Calculated properties

* spinel CdSc<sub>2</sub>Se<sub>4</sub>: a thermal average over PBEsol's bands (fitted to HSE06's) conduction-band conductivity mass m*<sub>σ</sub> based on HSE06 band energies 0.257 mₑ